monoclinic PbV<sub>2</sub>O<sub>6</sub> [C2/m, no. 12] (gap: HSE06, wavelength: 193, period: 100, width: 30, height: 150) was studied in r²SCAN with the gap of HSE06, with independent particles, where its refractive index n of the film at 193 nm equals 2.43 and its optical constant k of the film at 193 nm equals 1.18.